Within rev-vdW-DF2, CaH₄I₂Si₂ (Fmm2, No. 42) is found to have a total magnetic moment of 0.00 μB per formula unit. Ba₆In₃Mg₂₀ (Imm2, No. 44) was studied in r²SCAN, where its total magnetic moment equals 0.88 μB per formula unit. D0c AlPt₃ was studied in r²SCAN, where its total spin moment equals 0.00 μB per formula unit. Within r²SCAN+D4, Si(CN₂)₂ (silicon dicarbodiimide) (Pn3̄m, No. 224) is found to have a magnetic moment of 0.00 μB/formula unit. NiPd₂Se (Cmcm, No. 63) was studied in r²SCAN, where its magnetic moment equals 0.00 μB per formula unit. Within r²SCAN, Ti₂S₃ (dititanium trisulfide) (R3̄c, No. 167) is found to have a magnetic moment per formula unit of 0.00 μB. Within r²SCAN, Ni₃Sn (Fm3̄m, No. 225) is found to have a total spin moment of 0.00 μB/formula unit. Within optB88-vdW, AlLi₂NiO₄ (C2/m, No. 12) (remark: another spin order may be lower) is found to have a magnetic moment of 1.00 μB/formula unit. Within GGA-PBE, YMn6Sn2Ge4 (P-6m2) (remark: another spin order may be lower) is found to have a total magnetic moment of 12.06 μB per formula unit. LiMg₂Mn₃O₈ (R3m, No. 160) was studied in PBE+U (remark: another spin order may be lower), where its total spin moment equals 10.00 μB/formula unit. O₁₂Rh₂Y₅ (C2/m, No. 12) was studied in GGA-PBEsol (remark: doubtful: the smearing may have much effect on the result), where its net magnetisation equals 2.81 μB per formula unit. Within TM, CoMnRhSi (F4̄3m, No. 216) is found to have a net magnetic moment per f.u. of 5.0 μB. RbSbS3 (Pbcm) was studied in r²SCAN+rVV10, where its magnetic moment equals 0.00 μB/formula unit. CrS₄Zn₂ (P1, No. 1) was studied in r²SCAN+rVV10 (remark: the magnetic order is undecided), where its total magnetic moment equals 2.91 μB per formula unit. Within r²SCAN, Lu3C2 (C2/m) (remark: the magnetic order is undecided) is found to have a net moment per formula unit of 0.97 μB. Within GGA-PBEsol, FeIrNbNi (P2/m, No. 10) (remark: another spin order may be lower) is found to have a net moment per formula unit of 1.58 μB.